Simulation summary

r2SCAN run on Na6CrF12 in P-1 finished: unit cell volume = 257.8 Å³, number of atoms in the cell = 19
PET-OMat-S (machine-learned potential) run on SrPt2B2 in Fddd finished: unit cell volume = 654.5 Å³, number of formula units Z = 8